Computed values

With r2SCAN+U, we obtain for o-LuFeO3 a unit cell volume (20 atoms) of 219.2 Å³.
Calculations on Mg6TiO8 (P4_332) with HSE06 hybrid DFT yield a volume of the unit cell (60 atoms) of 590.4 Å³ and a volume per atom of 9.840 Å³.
Calculations on Sc3MoN4 (I-43m) with HSEsol yield a cell volume of 675.8 Å³ and a number of atoms in the cell of 64.
With PET-MAD-S 1.6 (machine-learned potential), we obtain for In2GaAlN4 (Pmm2) a volume of the unit cell of 100.4 Å³ and a number of atoms in the cell of 8.